Ti2AlB6 [R-3m]
functional: DFT-PBEsol
density: 4.132 g/cm³
mean distance to the nearest neighbour: 1.937 Å
lattice constant a: 5.193 Å
lattice constant c: 9.683 Å
mean distance from Ti to its 12 nearest neighbours: 2.367 Å
mean distance from Al to its 12 nearest neighbours: 2.366 Å

rock-salt titanium(III) nitride [Fm3̄m, cubic]
functional: DFT-PBEsol
density of states within about 0.2 eV of the Fermi level: 0.404 states/eV per atom
mean Fermi velocity: 7.307 10⁵ m/s
Drude plasma energy (mean over directions): 7.927 eV
resistivity times mean free path, ρλ (mean over directions): 5.929 10⁻¹⁶ Ω m²
experiment: plasma energy = 7 eV